Computed values

Task: estimate the r²SCAN+rVV10 with HSE06 band edges result for the Seᵢ defect in NaDySe₂ (space group R3̄m) (in the growth that favours it most) (remark: further charges may be stable).
Answer: charge-state +2 formation energy (EF at the VB maximum) 1.25 eV, charge-state +1 formation energy (EF at the VB maximum) 1.59 eV, charge-state 0 formation energy (EF at the VB maximum) 1.90 eV and charge-state -2 formation energy (EF at the VB maximum) 6.98 eV

Q: What does r²SCAN with HSE06 band edges give for the N_O defect in SrAs₂O₆ (space group P3̄1m) (in the growth that favours it most)?
A: The charge-state +1 formation energy (EF at the VB maximum) is 2.58 eV, the charge-state 0 formation energy (EF at the VB maximum) is 3.87 eV and the charge-state -1 formation energy (EF at the VB maximum) is 6.99 eV.

Task: estimate the r²SCAN with HSE06 band edges result for the N_O defect in LaB₃O₆ (space group C2/c) (site 8f at 0.11 0.11 0.72, in the growth that favours it most).
Answer: charge-state 0 formation energy (EF at the VB maximum) 2.50 eV and charge-state -1 formation energy (EF at the VB maximum) 5.10 eV

Task: estimate the r²SCAN with HSE06 band edges result for the V_Sr defect in ordered Sr₀.₅Ca₁.₅Ge (space group Pmc2₁) (in the growth that favours it most) (remark: further charges may be stable).
Answer: charge-state +2 formation energy (EF at the VB maximum) 2.42 eV, charge-state +1 formation energy (EF at the VB maximum) 2.13 eV and charge-state -2 formation energy (EF at the VB maximum) 2.29 eV

Task: estimate the r²SCAN with HSE06 band edges result for interstitial H in KZr(HPO4)(PO4) (space group P2/c) (in the growth that favours it most).
Answer: charge-state +1 formation energy (EF at the VB maximum) -2.42 eV

Q: What does r²SCAN+rVV10 with HSE06 band edges give for the V_Ga defect in Ga₂Te₅ (space group I4/m) (in the growth that favours it most)?
A: The charge-state -1 formation energy (EF at the VB maximum) is 2.30 eV and the charge-state -3 formation energy (EF at the VB maximum) is 3.30 eV.

Q: What does r²SCAN with HSE06 band edges give for the Gaᵢ defect in ZnGa₂S₄ (space group P4̄2m) (in the growth that favours it most)?
A: The charge-state +1 formation energy (EF at the VB maximum) is 0.79 eV, the charge-state 0 formation energy (EF at the VB maximum) is 3.56 eV and the charge-state -1 formation energy (EF at the VB maximum) is 6.58 eV.

Task: estimate the r²SCAN with HSE06 band edges result for F on Se's site in Sc2Se2S (space group C2/m) (in the growth that favours it most).
Answer: charge-state +1 formation energy (EF at the VB maximum) -0.26 eV and charge-state 0 formation energy (EF at the VB maximum) 1.25 eV

Task: estimate the r²SCAN with HSE06 band edges result for Br on S's site in LaPS (space group Pnma) (site 4c at 0.01 0.25 0.31, in the growth that favours it most) (remark: further charges may be stable).
Answer: charge-state +1 formation energy (EF at the VB maximum) -0.57 eV

Q: What does r²SCAN+rVV10 with HSE06 band edges give for the V_Cs defect in Cs₂Ni₃S₄ (space group P6₃/mmc) (in the growth that favours it most)?
A: The charge-state +1 formation energy (EF at the VB maximum) is 0.11 eV, the charge-state 0 formation energy (EF at the VB maximum) is 0.75 eV and the charge-state -1 formation energy (EF at the VB maximum) is 1.64 eV.

Q: What does r²SCAN with HSE06 band edges give for Na on Ag's site in Ag2SO3 (space group P21/c) (site 4e at 0.07 0.02 0.2, in the growth that favours it most)?
A: The charge-state 0 formation energy (EF at the VB maximum) is 0.74 eV and the charge-state -2 formation energy (EF at the VB maximum) is 6.62 eV.

Q: What does r²SCAN+rVV10 with HSE06 band edges give for the O_F defect in CaSn₂F₆ (space group P1̄) (site 2i at 0.41 0.94 0.11, in the growth that favours it most)?
A: The charge-state +1 formation energy (EF at the VB maximum) is -0.12 eV, the charge-state 0 formation energy (EF at the VB maximum) is 1.78 eV and the charge-state -1 formation energy (EF at the VB maximum) is 2.84 eV.

Task: estimate the r²SCAN with HSE06 band edges result for the Oᵢ defect in SrGa₂O₄ (space group P2₁/c) (in the growth that favours it most).
Answer: charge-state +2 formation energy (EF at the VB maximum) 0.94 eV, charge-state +1 formation energy (EF at the VB maximum) 0.89 eV, charge-state 0 formation energy (EF at the VB maximum) 2.30 eV, charge-state -1 formation energy (EF at the VB maximum) 5.29 eV and charge-state -2 formation energy (EF at the VB maximum) 8.34 eV

Q: What does r²SCAN with HSE06 band edges give for Mg on Al's site in Al2O3 (space group Pbcn) (in the growth that favours it most) (remark: further charges may be stable)?
A: The charge-state +1 formation energy (EF at the VB maximum) is 3.73 eV, the charge-state 0 formation energy (EF at the VB maximum) is 3.60 eV and the charge-state -1 formation energy (EF at the VB maximum) is 5.30 eV.

Q: What does r²SCAN+rVV10 with HSE06 band edges give for the Al_Ga defect in InGaAlSb₃ (space group Imm2) (in the growth that favours it most)?
A: The charge-state 0 formation energy (EF at the VB maximum) is 0.00 eV.

Task: estimate the r²SCAN with HSE06 band edges result for the Zn_Hg defect in ordered Mg₀.₅Hg₀.₂₅Zn₀.₂₅S (space group I4̄2m) (in the growth that favours it most).
Answer: charge-state +2 formation energy (EF at the VB maximum) 0.62 eV and charge-state 0 formation energy (EF at the VB maximum) 0.09 eV

Q: What does r²SCAN+rVV10 with HSE06 band edges give for the Fe_Sc defect in Sc₂Te₃ (space group Fddd) (site 16g at 0.12 0.12 0.04, in the growth that favours it most)?
A: The charge-state +1 formation energy (EF at the VB maximum) is 1.16 eV, the charge-state 0 formation energy (EF at the VB maximum) is 0.87 eV, the charge-state -1 formation energy (EF at the VB maximum) is 1.04 eV and the charge-state -2 formation energy (EF at the VB maximum) is 1.82 eV.

Q: What does r²SCAN+rVV10 with HSE06 band edges give for the F_Te defect in GaTeCl (space group Pnnm) (in the growth that favours it most) (remark: further charges may be stable)?
A: The charge-state +1 formation energy (EF at the VB maximum) is 0.65 eV, the charge-state 0 formation energy (EF at the VB maximum) is 2.04 eV and the charge-state -1 formation energy (EF at the VB maximum) is 3.26 eV.

Task: estimate the r²SCAN with HSE06 band edges result for the Na_Ca defect in tuite (Ca₃(PO₄)₂) (site 6c at 0 0 0.2, in the growth that favours it most) (remark: further charges may be stable).
Answer: charge-state 0 formation energy (EF at the VB maximum) 1.22 eV and charge-state -1 formation energy (EF at the VB maximum) 2.56 eV

Task: estimate the r²SCAN+rVV10 with HSE06 band edges result for the Sᵢ defect in ordered GeSe₀.₂₅S₀.₇₅ (space group P1̄) (in the growth that favours it most) (remark: further charges may be stable).
Answer: charge-state +2 formation energy (EF at the VB maximum) 1.53 eV, charge-state +1 formation energy (EF at the VB maximum) 1.61 eV, charge-state 0 formation energy (EF at the VB maximum) 1.82 eV and charge-state -2 formation energy (EF at the VB maximum) 3.79 eV

Q: What does r²SCAN with HSE06 band edges give for Si vacancy in hexagonal diamond Si (space group P63/mmc) (in the growth that favours it most) (remark: In silicon so small a cell misses the pairing of the vacancy's bonds, so +1 comes out stable, which it isn't, and in r2SCAN the levels were 0.4 eV off)?
A: The charge-state 0 formation energy (EF at the VB maximum) is 3.94 eV, the charge-state -1 formation energy (EF at the VB maximum) is 4.42 eV, the charge-state -2 formation energy (EF at the VB maximum) is 5.19 eV and the charge-state -3 formation energy (EF at the VB maximum) is 6.80 eV.

Task: estimate the r²SCAN with HSE06 band edges result for the Bi_Ag defect in Ag₃BiO₃ (space group I4₁) (site 8b at 0.03 0.59 0.12, in equilibrium with the phases into which the crystal would decompose) (remark: further charges may be stable).
Answer: charge-state +2 formation energy (EF at the VB maximum) -0.16 eV, charge-state +1 formation energy (EF at the VB maximum) 1.58 eV, charge-state 0 formation energy (EF at the VB maximum) 3.31 eV, charge-state -1 formation energy (EF at the VB maximum) 5.15 eV and charge-state -2 formation energy (EF at the VB maximum) 7.03 eV

Task: estimate the r²SCAN with HSE06 band edges result for the Yb_Ge defect in ordered BeGeAs₀.₅P₁.₅ (space group C2) (in the growth that favours it most) (remark: further charges may be stable).
Answer: charge-state -1 formation energy (EF at the VB maximum) 3.13 eV and charge-state -2 formation energy (EF at the VB maximum) 4.97 eV

Task: estimate the r²SCAN+rVV10 with HSE06 band edges result for the Teᵢ defect in Sc₂TeSe₂ (space group Immm) (in the growth that favours it most).
Answer: charge-state +2 formation energy (EF at the VB maximum) 1.39 eV, charge-state +1 formation energy (EF at the VB maximum) 1.08 eV, charge-state 0 formation energy (EF at the VB maximum) 0.95 eV, charge-state -1 formation energy (EF at the VB maximum) 2.12 eV and charge-state -2 formation energy (EF at the VB maximum) 3.44 eV

Q: What does r²SCAN with HSE06 band edges give for the As_Ge defect in cubic antiperovskite Ca₃GeO (space group Pm3̄m) (in the growth that favours it most) (remark: further charges may be stable)?
A: The charge-state +1 formation energy (EF at the VB maximum) is 0.12 eV and the charge-state 0 formation energy (EF at the VB maximum) is 0.61 eV.

Q: What does r²SCAN with HSE06 band edges give for the Mgᵢ defect in ordered Mg₀.₅Zn₀.₅O (space group Pmc2₁) (in the growth that favours it most) (remark: further charges may be stable)?
A: The charge-state +2 formation energy (EF at the VB maximum) is -2.43 eV.

Q: What does r²SCAN+rVV10 with HSE06 band edges give for the Al_Mg defect in Mg₂Al₂S₅ (space group P3̄m1) (in the growth that favours it most)?
A: The charge-state +1 formation energy (EF at the VB maximum) is -2.04 eV.

Q: What does r²SCAN with HSE06 band edges give for the F_O defect in Ge(SO₃)₂ (space group P2₁/c) (site 4e at 0.3 0.72 0.59, in the growth that favours it most)?
A: The charge-state +1 formation energy (EF at the VB maximum) is -1.28 eV, the charge-state 0 formation energy (EF at the VB maximum) is 1.11 eV and the charge-state -1 formation energy (EF at the VB maximum) is 5.34 eV.

Q: What does r²SCAN with HSE06 band edges give for the Snᵢ defect in SnB₄O₇ (space group Pmn2₁) (in the growth that favours it most) (remark: further charges may be stable)?
A: The charge-state +2 formation energy (EF at the VB maximum) is 2.30 eV, the charge-state +1 formation energy (EF at the VB maximum) is 5.38 eV and the charge-state 0 formation energy (EF at the VB maximum) is 8.48 eV.

Q: What does r²SCAN with HSE06 band edges give for the Nᵢ defect in zinc-blende Ge₀.₅Si₀.₅ (in the growth that favours it most)?
A: The charge-state +1 formation energy (EF at the VB maximum) is 3.35 eV, the charge-state 0 formation energy (EF at the VB maximum) is 3.71 eV and the charge-state -1 formation energy (EF at the VB maximum) is 4.33 eV.

Q: What does r²SCAN with HSE06 band edges give for the Fe_Sr defect in ordered Ba₀.₅Sr₀.₅O (space group R3̄m) (in the growth that favours it most)?
A: The charge-state -2 formation energy (EF at the VB maximum) is 9.88 eV.

Task: estimate the r²SCAN with HSE06 band edges result for the Li_Ca defect in SrCaZnP₂ (space group Cmc2₁) (in the growth that favours it most).
Answer: charge-state +1 formation energy (EF at the VB maximum) 1.65 eV, charge-state 0 formation energy (EF at the VB maximum) 1.29 eV and charge-state -1 formation energy (EF at the VB maximum) 1.31 eV